First-principles data

r2SCAN with HSE06 band edges predicts that a film of Ir3Ni on amorphous HfO2 (remark: a learned potential made the glass; doubtful) has a p-type Schottky barrier of 3.228 eV.